| Compound | Space group | Theory | Result |
|---|---|---|---|
| rhombohedral CaAgTeCl | R-3m | PET-OMat-S+D3(BJ) (machine-learned potential) | volume of the conventional unit cell (hexagonal axes, Z = 6) 620.2 Å³ |
| argyrodite Ag₈GeS₆ | - | r²SCAN | unit cell volume 1208 Å³; number of atoms in the cell 60; volume per atom 20.14 Å³ |
| orthorhombic Zn₂CdO₃ | Cmc2₁ | CHGNet 0.3.0 (machine-learned potential) | unit cell volume (Z = 4) 330.4 Å³ |
| NaCl-type GdN | - | PET-OMat-S (machine-learned potential) | unit-cell volume 124.2 Å³; number of atoms in the cell 8; volume per atom 15.53 Å³ |